| compound | symmetry | functional | remark | magnetic moment per formula unit [μB] |
|---|---|---|---|---|
| Ag2CrInO4 | #12 | N12 | not the ground state | 0.00 |
| Mg2Al2GeTe3 | #4 | HSE06 | - | 0.00 |
| Li4SrPt | Pmma | r2SCAN | - | 0.00 |
| FeNiSb6 | C2/m | r2SCAN | - | 0.00 |
| U4Ru7As6 | #229 | r2SCAN | - | 0.00 |
| PdAuSi | #189 | r²SCAN+rVV10 | - | 0.00 |
| Ba(OH)I | #62 | r²SCAN+rVV10 | - | 0.00 |
| UAs2 | #129 | r²SCANh | in its own antiferromagnetic order | 0.00 |
| UAsSe | #129 | r²SCAN+SOC | - | 2.36 |
| CuZn7O8 | #38 | PBEsol | another spin order may be lower | 0.98 |
| CoFe2ReN4 | #121 | r2SCAN | - | 10.0 |
| SrCaYAgHg2O6 | #11 | r²SCAN+rVV10 | - | 0.00 |
| NiZrGeAs | #129 | r2SCAN | - | 0.35 |
| Sc2IrO5 | C2/c | r2SCAN | - | 0.00 |
| Cu2NiGeTe4 | #121 | r²SCAN+rVV10 | - | 0.00 |
| Y5TaN6 | #15 | r2SCAN | - | 0.00 |
| Ba2CuZrN3 | #62 | r2SCAN | - | 0.00 |
| NaCl-type NpN | - | r2SCAN | another spin order may be lower | 3.63 |
| double perovskite Cs2CuInBr6 | - | HSEsol | - | 0.00 |
| LaSnI | #12 | r²SCAN+rVV10 | - | 0.00 |
| VNiAs | Pnma | PBE | - | 0.00 |
| LiGdAuAl | #216 | r2SCAN | - | 0.00 |
| Pd3H2 | #164 | r²SCAN+rVV10 | - | 0.00 |
| Cs2CaICl3 | #63 | r²SCAN+rVV10 | - | 0.00 |
| Ti(TeO3)2 | #4 | r²SCAN+rVV10 | - | 0.00 |
| Ti2WIn | #123 | r²SCAN+rVV10 | - | 0.00 |
| Pt4AgAu | #156 | r2SCAN | - | 0.00 |
| NbO2F | #28 | r²SCAN+rVV10 | - | 0.00 |
| Tl2Ti2O5 | #12 | r2SCAN | - | 0.00 |
| CaUO4 | #166 | HSE06 | - | 0.00 |
| Rb2CuICl3 | Aea2 | r²SCAN+rVV10 | - | 0.00 |
| Nd2N | #166 | r²SCAN+rVV10 | 4f moments left out | 0.69 |